DFT results

tetragonal manganese distannide (MnSn<sub>2</sub>) (I4/mcm, tetragonal)
functional: r2SCAN+D3
remark: in its own antiferromagnetic order
total spin moment: 0.00 μB/formula unit

cubic RuCs<sub>2</sub>F<sub>6</sub> (Fm-3m, cubic)
functional: GGA-PBEsol
remark: another spin order may be lower
magnetic moment: 2.00 μB per formula unit

Na2HgBi (Fm-3m)
functional: r2SCAN+rVV10
total magnetic moment: 0.00 μB/formula unit

tetragonal zirconium silicon telluride (ZrSiTe) (P4/nmm, tetragonal)
functional: GGA-PBEsol
magnetic moment: 0.00 μB per formula unit